Simulation summary

At the HSE06+D3(BJ) level, Ge4S5Se3 [Pm, #6] (on the lattice of Pt4S5Se3) (remark: doubtful: it relaxed to a cell whose proportions differ from the given one's by over 8%) shows a theoretical electronic band gap of 0.0 eV.

At the r2SCAN+rVV10 level, MoPNSe3 [Pmc21, #26] shows a theoretical electronic band gap of 0.0 eV.

At the DFT-HSE06 level, Ag4Ta7NbF48 [P1] shows a theoretical electronic band gap of 3.2 eV.

At the r2SCAN+rVV10 level, NdPd3H4 [P4mm] (remark: 4f levels left out) shows a theoretical electronic band gap of 0.0 eV.

At the DFT-HSE06 level, Ge3Te4 [R-3m, #166] (on the lattice of Sn3Te4) shows a theoretical electronic band gap of 0.0 eV.

At the r2SCAN+rVV10 level, Cs4Os2OCl10 [Pbca, #61] shows a theoretical electronic band gap of 1.0 eV.

At the DFT-HSE06 level, Ti4NiCu3 [P4mm] shows a theoretical electronic band gap of 0.0 eV.

According to DFT-HSE06, vacancy-ordered double perovskite Cs2HfBr6 [Fm-3m, #225] has a theoretical electronic band gap of 4.5 eV.